Simulation summary

Within PBEsol, FeNi$_{2}$S$_{4}$ (space group C2/m) (in the FeV$_{2}$S$_{4}$ lattice) is found to have a v$_{L}$ (polycrystal) of 5.483 km/s, a speed of sound (shear waves, polycrystal) of 2.885 km/s and a Debye temperature from elastic constants of 402.1 K.